DFT results

formula & space group & system & method & lattice thermal conductivity along c at 300 K by the Boltzmann equation in r2SCAN [W/(m K)] & lab value \\
\hline
defect chalcopyrite mercury gallium telluride & - & temperature: 300 & r²SCAN & 1.88 & - \\
chalcopyrite copper aluminum ditelluride & - & temperature: 300 & r2SCAN+rVV10 & 10.77 & thermal conductivity = 0.032 W/(cm K), or 3.2 W/(m K) (chalcopyrite) \\
Cs$_{4}$MgBi$_{2}$ & P2$_{1}$/c, #14 & temperature: 300 & r²SCAN & 0.23 & - \\
AlWO$_{4}$ & C2/m, #12 & temperature: 300 & r²SCAN & 27.26 & - \\
Be$_{3}$Sn$_{2}$P$_{4}$Se & I$\bar{4}$m2, #119 & temperature: 300, grain: 20 & r²SCAN & 17.25 & - \\
CuAgP$_{4}$ & P2$_{1}$/c, #14 & temperature: 300 & r²SCAN & 1.25 & - \\
MgBe$_{2}$P$_{2}$ & P$\bar{3}$m1, #164 & temperature: 300 & r²SCAN & 11.04 & - \\